Simulation summary

Crystal, Symmetry, Theory, Result
tantalum vanadium selenide (TaV5Se4), #65, rVV10, unit-cell volume 352.3 Å³; number of formula units Z 2
strontium bismuth titanium oxide (SrBi2TiO6), #146, LDA+U, cell volume (hexagonal axes) 431.7 Å³; number of atoms in the cell 30; volume per atom 14.39 Å³